Simulation summary

Crystal, Space group, Case, Method, Remark, Result, observed
NbSnS₂Se₂, "P1̄, no. 2", -, PBEsol+DMFT, -, electronic specific heat coefficient 7.914 mJ/(mol K²), -
Ru₃Cu₂Ag, "P3m1, no. 156", lattice fixed to that of Ru₃Ir₂Ag, PBEsol+DMFT, -, electronic specific heat coefficient 22.134 mJ/(mol K²), -
Y₃AlTiS₇, "P6₃, no. 173", -, r2SCAN, -, S_vib(50 K) 26 J/(mol K); S_vib(100 K) 96 J/(mol K); S_vib(200 K) 233 J/(mol K); S_vib(298 K) 335 J/(mol K); S_vib(600 K) 532 J/(mol K); S_vib(1000 K) 682 J/(mol K), -
LaSc₂Au₄Al, "R3̄m, no. 166", -, r2SCAN, -, E_above_hull 83 meV/atom; cohesive energy 4.44 eV atom⁻¹; density of states at the Fermi energy 0.49 per eV per atom; bare Sommerfeld coefficient 9.12 mJ/(mol K²); theoretical density 10.23 g/cm³; ΔEf with SOC -0.810 eV atom⁻¹, -
NiGe₃Se₂Te₂, "Cm, no. 8", lattice fixed to that of SnGe₃Se₂Te₂, PBEsol+DMFT, -, electronic specific heat coefficient 20.920 mJ/(mol K²), -
Si₂₁K₁₁.₄P₅.₇O₆₁.₉ glass, -, -, r2SCAN+rVV10, a learned potential made the glass, lattice vibrational entropy at room temperature 2.19 k_B per atom; energy of zero-point motion 92.9 meV/atom, -
VCr₃Mn₄, "Pmmm, no. 47", -, r2SCAN, -, E_above_hull 0.0 meV/atom; cohesive energy 3.57 eV atom⁻¹; density of states at the Fermi energy 0.44 per eV per atom; bare Sommerfeld coefficient 8.24 mJ/(mol K²); theoretical density 6.35 g/cm³, -
Mo₃MnSn₂C₂, "P3m1, no. 156", -, PBEsol+DMFT, -, electronic specific heat coefficient 19.440 mJ/(mol K²), -
La₄ScTe₇, "Cm, no. 8", -, r2SCAN+rVV10, -, E_above_hull 46 meV/atom; cohesive energy 4.98 eV atom⁻¹; density of states at the Fermi energy 0.19 per eV per atom; bare Sommerfeld coefficient 5.3 mJ/(mol K²); theoretical density 6.05 g/cm³; ΔEf with SOC -1.748 eV atom⁻¹, -
Sr₅AuAs₂O, "Cmc2₁, no. 36", -, r2SCAN+rVV10, -, E_above_hull 109 meV/atom; cohesive energy 4.03 eV atom⁻¹; density of states at the Fermi energy 0.32 per eV per atom; bare Sommerfeld coefficient 6.66 mJ/(mol K²); theoretical density 5.40 g/cm³; ΔEf with SOC -1.530 eV atom⁻¹, -
Pt₂GaSi₂, "P6₃/mmc, no. 194", -, r2SCAN, -, E_above_hull 0.0 meV/atom; cohesive energy 5.35 eV atom⁻¹; density of states at the Fermi energy 0.27 per eV per atom; bare Sommerfeld coefficient 3.20 mJ/(mol K²); theoretical density 10.53 g/cm³; ΔEf with SOC -0.630 eV atom⁻¹, -
Ba₂Pd₂Pt, "Immm, no. 71", -, r2SCAN, -, E_above_hull 68 meV/atom; cohesive energy 4.27 eV atom⁻¹; density of states at the Fermi energy 0.23 per eV per atom; bare Sommerfeld coefficient 2.70 mJ/(mol K²); theoretical density 8.98 g/cm³; ΔEf with SOC -0.658 eV atom⁻¹, -
BaMgAg₂Ga, "Imm2, no. 44", -, r2SCAN, -, E_above_hull 92 meV/atom; cohesive energy 2.72 eV atom⁻¹; density of states at the Fermi energy 0.55 per eV per atom; bare Sommerfeld coefficient 6.45 mJ/(mol K²); theoretical density 5.97 g/cm³, -
V5Mo4Cr2, P-1, -, r2SCAN, -, E_above_hull 83 meV/atom; cohesive energy 4.82 eV atom⁻¹; density of states at the Fermi energy 0.78 per eV per atom; bare Sommerfeld coefficient 20.1 mJ/(mol K²); theoretical density 8.01 g/cm³, -
Cu₂Au₈Ga, "C2/m, no. 12", -, r2SCAN, -, E_above_hull 32 meV/atom; cohesive energy 3.49 eV atom⁻¹; density of states at the Fermi energy 0.27 per eV per atom; bare Sommerfeld coefficient 6.9 mJ/(mol K²); theoretical density 16.35 g/cm³; ΔEf with SOC -0.041 eV atom⁻¹, -
RuPtAl₂, "P4/mmm, no. 123", -, PBEsol+DMFT, -, electronic specific heat coefficient 1.520 mJ/(mol K²), -
Sr₂PbF₆, "Immm, no. 71", -, r2SCAN, -, "constant-volume heat capacity (Cv, 50 K) 49.5 J/(mol K); constant-volume heat capacity (Cv, 100 K) 123.3 J/(mol K); constant-volume heat capacity (Cv, 200 K) 187.2 J/(mol K); constant-volume heat capacity (Cv, 298 K) 206.1 J/(mol K); constant-volume heat capacity (Cv, 600 K) 219.6 J/(mol K); constant-volume heat capacity (Cv, 1000 K) 223.2 J/(mol K)", -
MoCo₂Ni, "I4/mmm, no. 139", -, r2SCAN, -, E_above_hull 119 meV/atom; cohesive energy 4.84 eV atom⁻¹; density of states at the Fermi energy 0.53 per eV per atom; bare Sommerfeld coefficient 5.00 mJ/(mol K²); theoretical density 9.40 g/cm³, -
HfNbSe4, P2/m, -, PBEsol+DMFT, -, electronic specific heat coefficient 6.924 mJ/(mol K²), -
MoAl, "Cmcm, no. 63", -, PBEsol+DMFT, -, electronic specific heat coefficient 3.798 mJ/(mol K²), -
MgAg₅, "Amm2, no. 38", -, r2SCAN, -, E_above_hull 28 meV/atom; cohesive energy 2.74 eV atom⁻¹; density of states at the Fermi energy 0.28 per eV per atom; bare Sommerfeld coefficient 3.96 mJ/(mol K²); theoretical density 8.92 g/cm³, -
α-quartz silicon(IV) oxide (SiO2), "P3₂21, no. 154", under 1.5 GPa, r2SCAN, -, lowest zone-center optical phonon frequency (negative if imaginary) 138.0 cm^-1; average linear CTE at room temperature 8.467 ppm/°C; basal-plane linear expansion coefficient α⊥ at room temperature 9.850 ppm/°C; linear thermal expansion coefficient parallel to the c axis at room temperature 5.701 ppm/°C; Grüneisen γ(300 K) 0.589; Cp (300 K) 43.95 J/(mol K), "SiO2 (low quartz, P3121) at ambient pressure: linear thermal expansion coefficient 14 10⁻⁶/K (along c, 273 to 833 K); SiO2 (quartz, P3121) at ambient pressure: linear thermal expansion coefficient 13 10⁻⁶/K (293 K), Grüneisen parameter 0.71 (298 K), heat capacity 45 J/(mol K) (298 K); SiO2 (α-quartz, P3121) at ambient pressure: linear thermal expansion coefficient 13.2 10⁻⁶/K (single crystal, in the basal plane)"
La₂ScAu₃Ge₄, "P4̄m2, no. 115", -, r2SCAN, -, E_above_hull 75 meV/atom; cohesive energy 4.51 eV atom⁻¹; density of states at the Fermi energy 0.23 per eV per atom; bare Sommerfeld coefficient 5.4 mJ/(mol K²); theoretical density 9.26 g/cm³; ΔEf with SOC -0.766 eV atom⁻¹, -
Sr₃ScIrO₆, "R3̄c, no. 167", -, r2SCAN, -, "constant-volume heat capacity (Cv, 50 K) 36 J/(mol K); constant-volume heat capacity (Cv, 100 K) 103 J/(mol K); constant-volume heat capacity (Cv, 200 K) 186 J/(mol K); constant-volume heat capacity (Cv, 298 K) 224 J/(mol K); constant-volume heat capacity (Cv, 600 K) 260 J/(mol K); constant-volume heat capacity (Cv, 1000 K) 268 J/(mol K)", -